compound & symmetry & method & result \\
\hline
Pb$_{3}$O$_{2}$Br$_{2}$ & No. 62 & r2SCAN+rVV10 & electrons per atom (filled shells, Pb 6s) 1.8; band centre from the valence band top (filled shells, Pb 6s) -5.87 eV; electrons per atom (filled shells, Pb 6p) 1.1; band centre from the valence band top (filled shells, Pb 6p) -2.51 eV; electrons per atom (filled shells, O 2p) 4.9; band centre from the valence band top (filled shells, O 2p) -2.23 eV \\
rubidium cobalt arsenide (RbCo$_{2}$As$_{2}$) & No. 139 & r2SCAN & electrons per atom (filled shells, Rb 4p) 6.0; band centre from the Fermi level (filled shells, Rb 4p) -12.60 eV; electrons per atom (filled shells, Co 3d) 8.0; band centre from the Fermi level (filled shells, Co 3d) -2.22 eV; electrons per atom (filled shells, As 4s) 1.7; band centre from the Fermi level (filled shells, As 4s) -11.79 eV \\
TiNb$_{2}$O$_{7}$ (titanium niobium oxide) & No. 1 & r2SCAN & electrons per atom (filled shells, Ti 3d) 1.9; band centre from the valence band top (filled shells, Ti 3d) -3.07 eV; electrons per atom (filled shells, Nb 4d) 2.5; band centre from the valence band top (filled shells, Nb 4d) -3.66 eV; electrons per atom (filled shells, O 2p) 4.8; band centre from the valence band top (filled shells, O 2p) -2.35 eV \\
Mn4Ni2GeSi & P-4m2 & r2SCAN & electrons per atom (filled shells, Mn 3d) 5.7; band centre from the Fermi level (filled shells, Mn 3d) -3.30 eV; electrons per atom (filled shells, Ni 3d) 8.9; band centre from the Fermi level (filled shells, Ni 3d) -2.31 eV; electrons per atom (filled shells, Ge 4s) 1.5; band centre from the Fermi level (filled shells, Ge 4s) -9.96 eV \\
CaRhP & I41md & r2SCAN & electrons per atom (filled shells, Rh 4d) 8.6; band centre from the Fermi level (filled shells, Rh 4d) -2.76 eV; electrons per atom (filled shells, P 3p) 4.0; band centre from the Fermi level (filled shells, P 3p) -3.80 eV \\
Hf2MnAl3 & P63/mmc & r2SCAN & electrons per atom (filled shells, Hf 5d) 3.1; band centre from the Fermi level (filled shells, Hf 5d) -1.78 eV; electrons per atom (filled shells, Mn 3d) 5.7; band centre from the Fermi level (filled shells, Mn 3d) -2.59 eV; electrons per atom (filled shells, Al 3p) 2.4; band centre from the Fermi level (filled shells, Al 3p) -3.38 eV \\
Ce-Sn compound Ce$_{3}$Sn$_{7}$ & No. 65 & r2SCAN & electrons per atom (filled shells, Sn 5p) 2.5; band centre from the Fermi level (filled shells, Sn 5p) -2.47 eV \\
Sc-Hf-Ni-Ir compound ScHfNiIr & No. 216 & r2SCAN & electrons per atom (filled shells, Ir 5d) 8.0; band centre from the Fermi level (filled shells, Ir 5d) -3.62 eV \\
Ba-In-Sn compound Ba$_{3}$In$_{4}$Sn$_{2}$ & No. 12 & r2SCAN & electrons per atom (filled shells, Ba 5p) 6.0; band centre from the Fermi level (filled shells, Ba 5p) -14.03 eV; electrons per atom (filled shells, In 5s) 1.2; band centre from the Fermi level (filled shells, In 5s) -5.70 eV; electrons per atom (filled shells, In 5p) 2.5; band centre from the Fermi level (filled shells, In 5p) -2.25 eV \\
Ta-Cu-Ga compound Ta$_{7}$Cu$_{10}$Ga$_{34}$ & No. 65 & r2SCAN & electrons per atom (filled shells, Ta 5d) 4.4; band centre from the Fermi level (filled shells, Ta 5d) -2.66 eV; electrons per atom (filled shells, Cu 3d) 9.7; band centre from the Fermi level (filled shells, Cu 3d) -3.58 eV; electrons per atom (filled shells, Ga 4s) 1.1; band centre from the Fermi level (filled shells, Ga 4s) -6.88 eV \\
V-Cr-Co compound V$_{8}$Cr$_{2}$Co & No. 12 & r2SCAN & electrons per atom (filled shells, V 3d) 4.0; band centre from the Fermi level (filled shells, V 3d) -1.63 eV; electrons per atom (filled shells, Cr 3d) 5.3; band centre from the Fermi level (filled shells, Cr 3d) -1.64 eV; electrons per atom (filled shells, Co 3d) 7.8; band centre from the Fermi level (filled shells, Co 3d) -2.40 eV \\
Mn-Pd-Ga compound MnPd$_{8}$Ga$_{2}$ & No. 12 & r2SCAN & electrons per atom (filled shells, Mn 3d) 5.4; band centre from the Fermi level (filled shells, Mn 3d) -3.12 eV; electrons per atom (filled shells, Pd 4d) 9.4; band centre from the Fermi level (filled shells, Pd 4d) -2.78 eV; electrons per atom (filled shells, Ga 4s) 1.1; band centre from the Fermi level (filled shells, Ga 4s) -7.18 eV \\